r²SCAN predicts that Li4PdO4 in Pc has a cell volume V (18 atoms) of 159.8 Å³. PET-OMAD-S (machine-learned potential) predicts that AuSi<sub>4</sub>Sb<sub>2</sub> in No. 12 has a unit cell volume (14 atoms) of 294.4 Å³. MS1 predicts that Cr3Si-type Nb<sub>3</sub>Pt has a unit cell volume (8 atoms) of 136.3 Å³. GGA-PBEsol predicts that Sn<sub>3</sub>S<sub>2</sub>Se in No. 69 has a unit cell volume (24 atoms) of 589.2 Å³ and a volume per atom of 24.55 Å³. PET-MAD-S 1.6 (machine-learned potential) predicts that the rubidium cesium zinc phosphide RbCsZn<sub>2</sub>P<sub>2</sub> in No. 164 has a unit cell volume of 161.6 Å³ and a number of atoms in the cell of 6. GGA-PBE predicts that Sn<sub>3</sub>GeO<sub>8</sub> in No. 65 has a unit cell volume of 284.8 Å³, a number of atoms in the cell of 24 and a volume per atom of 11.87 Å³. r2SCAN+rVV10 gives KPdAlBr6 in P-1 a unit cell volume of 597.1 Å³ and a number of formula units Z of 2. r²SCAN gives Y4Au3Li in P4/mmm a unit cell volume of 190.1 Å³ and a number of atoms in the cell of 8.